zirconium chromium silicide Zr<sub>6</sub>CrSi<sub>2</sub> (space group P-62m) by r²SCAN => total magnetic moment per atom 0.00 μ_B/atom
actinium arsenide AcAs (space group Fm-3m) by r2SCAN+rVV10 => total magnetic moment per atom 0.00 μ_B/atom
sodium yttrium molybdenum oxide NaYMo<sub>2</sub>O<sub>8</sub> (space group I-4) by r²SCAN => total magnetic moment per atom 0.00 μ_B/atom
calcium aluminum oxide Ca<sub>4</sub>Al<sub>6</sub>O<sub>13</sub> (space group I-43m) by r²SCAN => total magnetic moment per atom 0.00 μ_B/atom
manganese titanium nitride MnTiN<sub>2</sub> (space group I4<sub>1</sub>/amd) by r²SCAN => total magnetic moment per atom 0.93 μ_B/atom
SrMnF6 (space group R-3m) by r2SCAN+U => total magnetic moment per atom 0.38 μ_B/atom
Ti<sub>3</sub>Ni<sub>2</sub>Ga intermetallic (space group P4/mmm), using the Sc<sub>3</sub>Ni<sub>2</sub>Ga cell parameters by AM05+SOC => total magnetic moment per atom 0.18 μ_B/atom
PuTlGeS<sub>3</sub> (space group P2<sub>1</sub>/m) by r2SCAN+rVV10 => total magnetic moment per atom 0.00 μ_B/atom
(NH<sub>4</sub>)<sub>2</sub>MnCl<sub>4</sub>·2H<sub>2</sub>O (space group I-42m) by r2SCAN+U+rVV10 => total magnetic moment per atom 0.00 μ_B/atom
RbMnSb (space group P4/nmm), on the lattice of RbMnAs by DFT-LDA (remark: doubtful: it relaxed to a cell whose proportions differ from the given one's by over 8%) => total magnetic moment per atom 0.00 μ_B/atom
MnSbSe<sub>2</sub>Br (space group Pnma) by r2SCAN+rVV10 => total magnetic moment per atom 0.00 μ_B/atom
Nd<sub>4</sub>Pd<sub>3</sub>Ga intermetallic (space group Pmm2) by r²SCAN (remark: 4f moments left out) => total magnetic moment per atom 0.00 μ_B/atom